{"formula": "La₃Pt₄Al₂", "sg": "C2/m", "xc": "r2SCAN", "plasma frequency [eV]": 3.42, "root-mean-square Fermi velocity [×10⁵ m/s]": 3.68, "ρλ [×10⁻¹⁶ Ω m²]": 17.2, "minimum plasma frequency [eV]": 2.87, "ωp,max [eV]": 3.99, "ρ0λ along the best axis [×10⁻¹⁶ Ω m²]": 13.4}
{"formula": "Sr2AgAu4Al3", "sg": "P-4m2", "xc": "r2SCAN", "plasma frequency [eV]": 5.11, "root-mean-square Fermi velocity [×10⁵ m/s]": 7.16, "ρλ [×10⁻¹⁶ Ω m²]": 14.2, "minimum plasma frequency [eV]": 3.96, "ωp,max [eV]": 5.59, "ρ0λ along the best axis [×10⁻¹⁶ Ω m²]": 11.6}
{"formula": "Sr₂CaN", "sg": "Immm", "xc": "r2SCAN+rVV10", "plasma frequency [eV]": 2.60, "root-mean-square Fermi velocity [×10⁵ m/s]": 3.92, "ρλ [×10⁻¹⁶ Ω m²]": 30.5, "minimum plasma frequency [eV]": 2.43, "ωp,max [eV]": 2.71, "ρ0λ along the best axis [×10⁻¹⁶ Ω m²]": 28.7}
{"formula": "La₂Pd₄Pt₂Ge", "sg": "I4/mmm", "xc": "r2SCAN", "plasma frequency [eV]": 2.27, "root-mean-square Fermi velocity [×10⁵ m/s]": 3.36, "ρλ [×10⁻¹⁶ Ω m²]": 38.4, "minimum plasma frequency [eV]": 2.02, "ωp,max [eV]": 2.71, "ρ0λ along the best axis [×10⁻¹⁶ Ω m²]": 27.8}
{"formula": "BaAg₂SbTe₄", "sg": "I222", "xc": "r2SCAN+rVV10", "plasma frequency [eV]": 1.98, "root-mean-square Fermi velocity [×10⁵ m/s]": 3.10, "ρλ [×10⁻¹⁶ Ω m²]": 42.4, "minimum plasma frequency [eV]": 1.62, "ωp,max [eV]": 2.17, "ρ0λ along the best axis [×10⁻¹⁶ Ω m²]": 38.4}
{"formula": "Ba₂Au₃ZnGa₄", "sg": "P-4m2", "xc": "r2SCAN", "plasma frequency [eV]": 4.54, "root-mean-square Fermi velocity [×10⁵ m/s]": 5.77, "ρλ [×10⁻¹⁶ Ω m²]": 15.4, "minimum plasma frequency [eV]": 3.58, "ωp,max [eV]": 4.95, "ρ0λ along the best axis [×10⁻¹⁶ Ω m²]": 12.3}
{"formula": "BaAgAuIn", "sg": "R3m", "xc": "r2SCAN", "plasma frequency [eV]": 4.93, "root-mean-square Fermi velocity [×10⁵ m/s]": 7.11, "ρλ [×10⁻¹⁶ Ω m²]": 16.2, "minimum plasma frequency [eV]": 2.09, "ωp,max [eV]": 5.86, "ρ0λ along the best axis [×10⁻¹⁶ Ω m²]": 11.9}
{"formula": "Y₃CuS₂", "sg": "Immm", "xc": "r2SCAN", "plasma frequency [eV]": 3.03, "root-mean-square Fermi velocity [×10⁵ m/s]": 3.34, "ρλ [×10⁻¹⁶ Ω m²]": 19.4, "minimum plasma frequency [eV]": 2.37, "ωp,max [eV]": 3.80, "ρ0λ along the best axis [×10⁻¹⁶ Ω m²]": 13.1}
{"formula": "Zn₂Ni₉O₁₃", "sg": "C2/m", "xc": "r2SCAN+U", "plasma frequency [eV]": 1.22, "root-mean-square Fermi velocity [×10⁵ m/s]": 1.80, "ρλ [×10⁻¹⁶ Ω m²]": 67.5, "minimum plasma frequency [eV]": 0.12, "ωp,max [eV]": 1.97, "ρ0λ along the best axis [×10⁻¹⁶ Ω m²]": 27.9}
{"formula": "AgGe₃Te₄", "sg": "Imm2", "xc": "r2SCAN+rVV10", "plasma frequency [eV]": 3.90, "root-mean-square Fermi velocity [×10⁵ m/s]": 6.39, "ρλ [×10⁻¹⁶ Ω m²]": 21.5, "minimum plasma frequency [eV]": 2.91, "ωp,max [eV]": 4.83, "ρ0λ along the best axis [×10⁻¹⁶ Ω m²]": 14.8}
{"formula": "Mg₅ZnGa₆", "sg": "Immm", "xc": "r2SCAN", "plasma frequency [eV]": 8.81, "root-mean-square Fermi velocity [×10⁵ m/s]": 13.0, "ρλ [×10⁻¹⁶ Ω m²]": 8.61, "minimum plasma frequency [eV]": 7.99, "ωp,max [eV]": 9.25, "ρ0λ along the best axis [×10⁻¹⁶ Ω m²]": 7.84}
{"formula": "La₅Bi₄Te", "sg": "Immm", "xc": "r2SCAN+rVV10", "plasma frequency [eV]": 2.62, "root-mean-square Fermi velocity [×10⁵ m/s]": 5.71, "ρλ [×10⁻¹⁶ Ω m²]": 42.5, "minimum plasma frequency [eV]": 2.47, "ωp,max [eV]": 2.73, "ρ0λ along the best axis [×10⁻¹⁶ Ω m²]": 39.4}
{"formula": "Sc3RhGa12", "sg": "P4/mmm", "xc": "r2SCAN", "plasma frequency [eV]": 4.43, "root-mean-square Fermi velocity [×10⁵ m/s]": 5.53, "ρλ [×10⁻¹⁶ Ω m²]": 14.9, "minimum plasma frequency [eV]": 3.26, "ωp,max [eV]": 4.91, "ρ0λ along the best axis [×10⁻¹⁶ Ω m²]": 12.6}
{"formula": "NiRh₅Pt₆", "sg": "Immm", "xc": "r2SCAN", "plasma frequency [eV]": 5.54, "root-mean-square Fermi velocity [×10⁵ m/s]": 3.63, "ρλ [×10⁻¹⁶ Ω m²]": 6.71, "minimum plasma frequency [eV]": 5.25, "ωp,max [eV]": 5.71, "ρ0λ along the best axis [×10⁻¹⁶ Ω m²]": 6.30}
{"formula": "LaY3", "sg": "Cmcm", "xc": "r2SCAN", "plasma frequency [eV]": 2.35, "root-mean-square Fermi velocity [×10⁵ m/s]": 2.71, "ρλ [×10⁻¹⁶ Ω m²]": 25.8, "minimum plasma frequency [eV]": 1.91, "ωp,max [eV]": 3.01, "ρ0λ along the best axis [×10⁻¹⁶ Ω m²]": 16.6}
{"formula": "CuZn₅", "sg": "Cm", "xc": "r2SCAN", "plasma frequency [eV]": 8.27, "root-mean-square Fermi velocity [×10⁵ m/s]": 14.1, "ρλ [×10⁻¹⁶ Ω m²]": 10.4, "minimum plasma frequency [eV]": 8.04, "ωp,max [eV]": 8.47, "ρ0λ along the best axis [×10⁻¹⁶ Ω m²]": 10.0}
{"formula": "Mg₂AgZn", "sg": "Pmmm", "xc": "r2SCAN", "plasma frequency [eV]": 7.78, "root-mean-square Fermi velocity [×10⁵ m/s]": 12.2, "ρλ [×10⁻¹⁶ Ω m²]": 10.3, "minimum plasma frequency [eV]": 7.72, "ωp,max [eV]": 7.85, "ρ0λ along the best axis [×10⁻¹⁶ Ω m²]": 10.1}
{"formula": "Ti₂Te₃", "sg": "R-3c", "xc": "r2SCAN+rVV10", "plasma frequency [eV]": 0.87, "root-mean-square Fermi velocity [×10⁵ m/s]": 1.49, "ρλ [×10⁻¹⁶ Ω m²]": 104, "minimum plasma frequency [eV]": 0.76, "ωp,max [eV]": 1.06, "ρ0λ along the best axis [×10⁻¹⁶ Ω m²]": 71.9}
{"formula": "Sr₂MnPaS₆", "sg": "P2₁/c", "xc": "r2SCAN", "plasma frequency [eV]": 0.26, "root-mean-square Fermi velocity [×10⁵ m/s]": 1.17, "ρλ [×10⁻¹⁶ Ω m²]": 955, "minimum plasma frequency [eV]": 0.23, "ωp,max [eV]": 0.29, "ρ0λ along the best axis [×10⁻¹⁶ Ω m²]": 796}
{"formula": "Ta₃Be₂B₄", "sg": "C2/m", "xc": "r2SCAN", "plasma frequency [eV]": 5.87, "root-mean-square Fermi velocity [×10⁵ m/s]": 8.69, "ρλ [×10⁻¹⁶ Ω m²]": 12.9, "minimum plasma frequency [eV]": 5.67, "ωp,max [eV]": 5.97, "ρ0λ along the best axis [×10⁻¹⁶ Ω m²]": 12.1}
{"formula": "Sr₂Pt₄InSn₃", "sg": "P-4m2", "xc": "r2SCAN", "plasma frequency [eV]": 4.49, "root-mean-square Fermi velocity [×10⁵ m/s]": 6.03, "ρλ [×10⁻¹⁶ Ω m²]": 15.3, "minimum plasma frequency [eV]": 3.28, "ωp,max [eV]": 4.98, "ρ0λ along the best axis [×10⁻¹⁶ Ω m²]": 12.0}
{"formula": "Zr₃CBi", "sg": "Cmcm", "xc": "r2SCAN", "plasma frequency [eV]": 3.05, "root-mean-square Fermi velocity [×10⁵ m/s]": 3.88, "ρλ [×10⁻¹⁶ Ω m²]": 22.4, "minimum plasma frequency [eV]": 2.43, "ωp,max [eV]": 3.67, "ρ0λ along the best axis [×10⁻¹⁶ Ω m²]": 15.6}
{"formula": "Sr₃ZnIn", "sg": "Cmcm", "xc": "r2SCAN", "plasma frequency [eV]": 2.48, "root-mean-square Fermi velocity [×10⁵ m/s]": 3.58, "ρλ [×10⁻¹⁶ Ω m²]": 32.5, "minimum plasma frequency [eV]": 2.30, "ωp,max [eV]": 2.74, "ρ0λ along the best axis [×10⁻¹⁶ Ω m²]": 29.2}
{"formula": "Ce6TaO12", "sg": "R-3", "xc": "r2SCAN+U", "plasma frequency [eV]": 0.21, "root-mean-square Fermi velocity [×10⁵ m/s]": 0.14, "ρλ [×10⁻¹⁶ Ω m²]": 164, "minimum plasma frequency [eV]": 0.21, "ωp,max [eV]": 0.22, "ρ0λ along the best axis [×10⁻¹⁶ Ω m²]": 156}
{"formula": "Ba2LaHfO6", "sg": "C2/m", "xc": "r2SCAN", "plasma frequency [eV]": 1.78, "root-mean-square Fermi velocity [×10⁵ m/s]": 1.78, "ρλ [×10⁻¹⁶ Ω m²]": 30.0, "minimum plasma frequency [eV]": 1.62, "ωp,max [eV]": 1.96, "ρ0λ along the best axis [×10⁻¹⁶ Ω m²]": 25.8}
{"formula": "CaBi₃O₇", "sg": "Pnma", "xc": "r2SCAN", "plasma frequency [eV]": 1.51, "root-mean-square Fermi velocity [×10⁵ m/s]": 2.32, "ρλ [×10⁻¹⁶ Ω m²]": 52.1, "minimum plasma frequency [eV]": 0.26, "ωp,max [eV]": 2.22, "ρ0λ along the best axis [×10⁻¹⁶ Ω m²]": 24.4}
{"formula": "Sc2Ir3Ga", "sg": "P63/mmc", "xc": "r2SCAN", "plasma frequency [eV]": 2.81, "root-mean-square Fermi velocity [×10⁵ m/s]": 3.40, "ρλ [×10⁻¹⁶ Ω m²]": 23.7, "minimum plasma frequency [eV]": 2.68, "ωp,max [eV]": 3.06, "ρ0λ along the best axis [×10⁻¹⁶ Ω m²]": 22.8}
{"formula": "Li₄(O₂)₃", "sg": "Cc", "xc": "r2SCAN", "plasma frequency [eV]": 1.35, "root-mean-square Fermi velocity [×10⁵ m/s]": 1.48, "ρλ [×10⁻¹⁶ Ω m²]": 43.5, "minimum plasma frequency [eV]": 0.55, "ωp,max [eV]": 1.88, "ρ0λ along the best axis [×10⁻¹⁶ Ω m²]": 24.6}
{"formula": "TlCoUS₃", "sg": "Cmcm", "xc": "r2SCAN", "plasma frequency [eV]": 1.55, "root-mean-square Fermi velocity [×10⁵ m/s]": 2.83, "ρλ [×10⁻¹⁶ Ω m²]": 62.0, "minimum plasma frequency [eV]": 0.23, "ωp,max [eV]": 1.97, "ρ0λ along the best axis [×10⁻¹⁶ Ω m²]": 41.3}
{"formula": "Dy₂Zn₁₇", "sg": "P6₃/mmc", "xc": "r2SCAN", "plasma frequency [eV]": 4.04, "root-mean-square Fermi velocity [×10⁵ m/s]": 6.49, "ρλ [×10⁻¹⁶ Ω m²]": 21.1, "minimum plasma frequency [eV]": 3.96, "ωp,max [eV]": 4.19, "ρ0λ along the best axis [×10⁻¹⁶ Ω m²]": 19.9}
{"formula": "TaCoIrZn", "sg": "F-43m", "xc": "r2SCAN", "plasma frequency [eV]": 3.02, "root-mean-square Fermi velocity [×10⁵ m/s]": 4.00, "ρλ [×10⁻¹⁶ Ω m²]": 23.1}
{"formula": "Ag₅Al₇", "sg": "Pmm2", "xc": "r2SCAN", "plasma frequency [eV]": 5.80, "root-mean-square Fermi velocity [×10⁵ m/s]": 8.06, "ρλ [×10⁻¹⁶ Ω m²]": 12.8, "minimum plasma frequency [eV]": 5.54, "ωp,max [eV]": 6.14, "ρ0λ along the best axis [×10⁻¹⁶ Ω m²]": 11.2}